{"formula": "Mg2Zn", "sg": "P6222", "xc": "DFT (r2SCAN)", "imaginary part of the interband dielectric function at 3 eV": 5.1, "imaginary part of the interband dielectric function at 5 eV": 1.1}
{"formula": "La4RhPd", "sg": "P4/mcc", "xc": "DFT (r2SCAN)", "principal component of the electric field gradient at the palladium site [×10²¹ V/m²]": -2.97, "asymmetry parameter of the electric field gradient at Pd": 0.00, "magnitude of e²qQ/h at the Pd site [MHz]": 47.4, "max. NQR freq. (Pd) [MHz]": 14.2}